Sc5YN6 (space group P2/m) | PBEsol | lowest optical phonon at the zone centre (negative if imaginary): 164.3 cm⁻¹ | mean linear thermal expansion coefficient at 300 K: 8.240 10⁻⁶/K | mean Grüneisen parameter at 300 K: 1.832 | heat capacity at constant pressure at 300 K: 235.1 J/(mol K) | entropy at 298.15 K: 197.9 J/(mol K)
Ag2ZnI4 (silver tetraiodozincate) (space group Fd-3m), element: Ag | r²SCAN+rVV10, harmonic | ratio of the lowest phonon gap's upper edge to its lower (1 if there is no gap) by r2SCAN: 1.18 | zero-point energy by r2SCAN: 14.7 meV per atom | vibrational entropy at 298 K by r2SCAN: 373.8 J/(mol K) | mean frequency of Ag's vibrations by r2SCAN: 55 cm⁻¹ | mean force constant of Ag by r2SCAN: 25 N/m | root-mean-square displacement of Ag along one axis at 0 K by r2SCAN: 0.062 Å
Cr2N (dichromium nitride) (space group P42/mnm) | PBEsol+DMFT | electronic heat capacity coefficient γ: 15.354 mJ/(mol K²)
Nb2Cr3Si3 (space group Amm2) | r2SCAN | cohesive energy: 5.05 eV/atom | states at Fermi level: 0.68 per eV per atom | unenhanced Sommerfeld coefficient: 12.72 mJ/(mol K²) | density: 6.36 g/cm³
Y4Sc (space group I4/mmm) | r2SCAN | energy above hull: 68 meV/atom | cohesive energy: 4.03 eV/atom | states at Fermi level: 0.98 per eV per atom | unenhanced Sommerfeld coefficient: 11.60 mJ/(mol K²) | density: 4.20 g/cm³
Li2C2O4 (lithium oxalate) (space group P21/c) | r2SCAN | vibrational entropy (50 K): 7.2 J/(mol K) | vibrational entropy (100 K): 30.4 J/(mol K) | vibrational entropy (200 K): 80.0 J/(mol K) | vibrational entropy (298 K): 123.2 J/(mol K) | vibrational entropy (600 K): 224.0 J/(mol K) | vibrational entropy (1000 K): 312.8 J/(mol K)
Pb2CdTeO6 (space group C2/c) | r2SCAN | isochoric heat capacity (50 K): 61 J/(mol K) | isochoric heat capacity (100 K): 113 J/(mol K) | isochoric heat capacity (200 K): 175 J/(mol K) | isochoric heat capacity (298 K): 206 J/(mol K) | isochoric heat capacity (600 K): 236 J/(mol K) | isochoric heat capacity (1000 K): 244 J/(mol K)
Ti3NbAl2 (space group P-3m1) | r2SCAN | energy above hull: 1 meV/atom | cohesive energy: 4.97 eV/atom | states at Fermi level: 0.98 per eV per atom | unenhanced Sommerfeld coefficient: 13.86 mJ/(mol K²) | density: 4.85 g/cm³
Ag12Ga3Sn (space group P4/mmm) | r2SCAN | energy above hull: 45 meV/atom | cohesive energy: 2.86 eV/atom | states at Fermi level: 0.32 per eV per atom | unenhanced Sommerfeld coefficient: 12.2 mJ/(mol K²) | density: 9.65 g/cm³ | formation energy with spin-orbit coupling: 0.033 eV/atom
NbSnSSe3 (space group P3m1) | PBEsol+DMFT | electronic heat capacity coefficient γ: 10.548 mJ/(mol K²)
TaTi4C5 (space group I4/m) | PBEsol+DMFT | electronic heat capacity coefficient γ: 5.35 mJ/(mol K²)
MgFe3B2 (space group P6422) | r2SCAN | energy above hull: 63 meV/atom | cohesive energy: 4.83 eV/atom | states at Fermi level: 0.39 per eV per atom | unenhanced Sommerfeld coefficient: 5.46 mJ/(mol K²) | density: 5.68 g/cm³